Simulation summary

r2SCAN+rVV10 gives AuCl$_{2}$H$_{3}$Rb$_{6}$ in No. 12 an occupation n_3p per Cl atom of 5.8 and an occupied Cl 3p band center relative to the valence band maximum of -2.39 eV.
HISS gives Al$_{6}$CaPd in No. 123 a minimum optical phonon frequency ω$_{min}$ at the Γ point (imaginary modes negative) of 109.0 cm⁻¹.
isotropic Eliashberg theory in r2SCAN gives ScNb$_{2}$MoC$_{3}$H in No. 160 (spin-orbit: if heavy) a superconducting critical temperature T$_{c}$ from the isotropic Eliashberg equations of 6.3 K.
r²SCAN predicts that Al$_{10}$B$_{12}$Ba$_{8}$O$_{41}$ in No. 2 has a stiffness coefficient c$_{44}$ of 30.8 GPa, a stiffness coefficient c$_{55}$ of 29.2 GPa, a stiffness coefficient c$_{66}$ of 53.9 GPa, a stiffness coefficient c$_{14}$ of 4.6 GPa, a stiffness coefficient c$_{15}$ of 11.0 GPa and a stiffness coefficient c$_{16}$ of -6.9 GPa.
r²SCAN gives Sr10Mg5W2Mo3O30 in C2/m a bulk modulus of 143 GPa.
HSE06 gives Cs4TlBi3 in Pmm2 a calculated energy gap of 0.00 eV.
r²SCAN gives amorphous Si$_{0.6}$Sr$_{0.4}$O$_{1.415}$N$_{0.123}$ (remark: a learned potential made the glass) an energy of formation of -2.937 eV atom⁻¹.
r2SCAN+rVV10 gives BaSnO$_{3}$ (110) on BiFeO$_{3}$ (11$\bar{2}$0) a W$_{sep}$ of 2.97 J/m2, a shortest interfacial contact distance of 2.04 Å and an interfacial dipole of -0.510 eV.
PET-OMat-S (machine-learned potential) gives Cu$_{2}$HgPbS$_{4}$ in No. 121 (-1% biaxial strain in the (001) plane) a minimum optical phonon frequency ω$_{min}$ at the Γ point (imaginary modes negative) of 48.57 cm⁻¹.
r²SCAN predicts that Ba$_{2}$F$_{8}$Sc in No. 12 has a conduction-band effective mass of 5.90 m_e.
r2SCAN with HSE06 band edges gives Pr replacing Cu in Cu6TaNbSe8 in F-43m (under the most favorable growth conditions for the defect) (remark: further charges may be stable) a formation energy (charge +2, Fermi level at VBM) of 1.24 eV, a formation energy (charge +1, Fermi level at VBM) of 1.97 eV and a formation energy (charge 0, Fermi level at VBM) of 3.62 eV.
HSE06 gives the $\mathrm{V_{Hf}}$–$\mathrm{V_{O}}$ complex in HfO$_{4}$Zr in No. 7 (an ordered alloy) (remark: the host may rearrange around v_Hf–v_O(+2); a lower state of v_Hf–v_O(+2) may be missing; shallow levels aren't counted) a most positive stable net charge of 2 e.
r²SCAN predicts that Al$_{4}$Pd$_{3}$Sr$_{2}$Zn in No. 115 has a 400–700 nm absorption cross section per volume of a sphere in water in the small-particle limit of 32 μm²/μm³ and a 700–1350 nm absorption cross section per volume of a sphere in water in the small-particle limit of 3.9 μm²/μm³.
r²SCAN predicts that Ir$_{2}$MgRhY$_{3}$Zn$_{2}$ in No. 38 has an unscreened Drude plasma energy of 3.66 eV, a minimum unscreened plasma energy over polarizations of 3.33 eV, a lowest bulk plasmon energy of 13.81 eV, a negative of the ratio of the real to the imaginary part of the permittivity at 633 nm of 0.10, an α$_{s}$ (opaque sample) of 40 % and a visible light transmittance of a 10 nm film of 22 %.
r²SCAN predicts that a random alloy of Gd1.167Y1.833GaO6 in Cmc21 has a mean Gd–O NN distance of 2.38 Å and a mean Y–O NN distance of 2.36 Å.
r²SCAN gives CoFe$_{5}$ in No. 65 a mean net atomic charge of Fe from Bader analysis of 0.05 e and a mean net atomic charge of Co from Bader analysis of -0.26 e.